AuAgPd2Sc2 (Amm2)
functional: WC
atomic volume: 17.3 Å³ per atom

La2O2Cl5 (Cmmm)
functional: LDA+U
atomic volume: 46.7 Å³ per atom

Ti3N (Cmmm)
functional: HSEsol
atomic volume: 13.2 Å³ per atom

RbU(BO3)2 (R-3)
functional: r²SCAN+U
atomic volume: 14.9 Å³ per atom